Rh4CrTi5 [P4/mmm] | DFT (r2SCAN) | energy above the hull (EAH) 35 meV/atom | cohesion energy 5.52 eV/atom | total DOS at the Fermi energy 0.86 per eV per atom | bare electronic specific heat coefficient γ 20.2 mJ/(mol K²) | crystallographic density D_x 8.02 g cm⁻³
InCa5 [P4/mmm] | DFT (r2SCAN) | energy above the hull (EAH) 59 meV/atom | cohesion energy 2.34 eV/atom | total DOS at the Fermi energy 0.72 per eV per atom | bare electronic specific heat coefficient γ 10.14 mJ/(mol K²) | crystallographic density D_x 2.29 g cm⁻³